Calculated properties

Within r2SCAN, YMnAsO [P4/nmm] is found to have a formation energy from the elements of -2.15 eV atom⁻¹.

Within PET-MAD-S 1.6 (machine-learned potential), B1 strontium telluride is found to have a volume of 37.4 Å^3/atom.